| crystal | symmetry | theory | remark | theoretical band gap [eV] |
|---|---|---|---|---|
| TbBe3P3 | R-3 | r2SCAN meta-GGA | 4f levels left out | 0.5 |